First-principles data

LaY0.5Lu0.5O3/Pb0.5Ba0.5HfO3 interface grown on LaY0.5Lu0.5O3(001) by a dielectric-dependent hybrid+SOC -> computed Eg(LaLu0.5Y0.5O3) 6.647 eV, computed Eg(Ba0.5Pb0.5HfO3) 4.496 eV